Crystal & Space group & Method & Volume of the unit cell [Å³] & Number of atoms in the cell \\
\hline
orthorhombic TiMoGe & Pnma, #62 & r²SCAN & 189.7 & 12 \\